First-principles data

Task: estimate the r²SCAN result for Zr6MnRu3Zn2O2 [#166].
Answer: calculated density 8.14 g/cm^3, formation energy ΔEcp relative to the most competing phases 81 meV/atom, cohesive energy 5.78 eV/atom and D(EF) 0.51 per eV per atom

Task: estimate the r²SCAN result for Ti6Bi2P [P-62m].
Answer: volume per atom 18.2 Å³/atom

Task: estimate the r²SCAN result for Na4ZnNp3N8 [#166].
Answer: cohesive energy 4.40 eV/atom, calculated density 7.38 g/cm^3 and ΔHf (incl. SOC) -0.872 eV/atom

Task: estimate the r2SCAN+rVV10 result for monolayer GeSe on In(101).
Answer: unrelaxed work of adhesion 0.544 J m-2, sheet-to-surface distance 3.13 Å, contact work function 3.93 eV and vacuum level shift on adding the 2D layer 0.208 eV

Q: What does r²SCAN give for BaNb3O7N [#8]?
A: The me* (DOS) is 2.2 m0, the effective conduction band density of states (300 K) is 8.1e+19 cm^-3, the energy separation to the next conduction band is 0.31 eV, the hole effective mass mp* is 5.6 m0, the mh* (DOS) is 8.0 m0 and the effective density of states in the valence band at 300 K is 5.7e+20 cm^-3.

Q: What does r²SCAN give for Mg3ZrAu4 [P4/mmm]?
A: The elastic tensor component C11 is 125 GPa, the elastic tensor component C12 is 85.3 GPa, the elastic tensor component C13 is 90.3 GPa, the elastic tensor component C33 is 124 GPa, the elastic tensor component C44 is 61.2 GPa and the elastic tensor component C66 is 53.6 GPa.

Q: What does r²SCAN give for BeCN2 [#119]?
A: The shear modulus μ is 39 GPa and the elastic modulus (E) is 107 GPa.

Q: What does PET-OMat-S (machine-learned potential) give for HfPtGe2 [#129] (at the lattice parameters of HfCoGe2) (remark: without LO-TO splitting)?
A: The highest Γ-point phonon frequency is 232 cm⁻¹.

Task: estimate the r2SCAN+rVV10 and HSE06 result for CaAg2F6 [#2].
Answer: band center of the strongest IR absorption 297 cm⁻¹, absolute infrared intensity of the most intense band 510 km/mol and total integrated IR intensity 2194 km/mol

Task: estimate the r2SCAN+rVV10 result for KCdPaCl6 [#163].
Answer: magnetization M 0.22 Bohr magnetons per atom

Q: What does TPSS give for SnSb2Te4 [#166] ([1-100] axis strained uniaxially by +1.5%)?
A: The calculated smallest direct gap is 0.230 eV.

Q: What does r²SCAN give for Ca4PtAu3 [#25]?
A: The average interband ε₂ between 800 and 2500 nm is 17.

Q: What does r²SCAN give for CaIrZn [C2/m]?
A: The resistivity–mean free path product along the worst axis is 70.1 ×10⁻¹⁶ Ω m².

Task: estimate the vdW-DF2 result for Cu3SbSe4 [I-42m].
Answer: DOS near EF (about ±0.2 eV) 0.552 states/eV per atom

Task: estimate the r²SCAN result for MgFeGa [#12].
Answer: formation energy -0.13 eV/atom

Q: What does r²SCAN give for Pd2CuAu2 [#12]?
A: The electric field gradient (EFG) Vzz at palladium nuclei is 0.56 ×10²¹ V/m², the magnitude of CQ(Pd) is 8.89 MHz, the frequency of the uppermost Pd NQR line is 2.66 MHz, the electric field gradient (EFG) Vzz at copper nuclei is -1.16 ×10²¹ V/m² and the copper electric field gradient (EFG) asymmetry parameter is 0.10.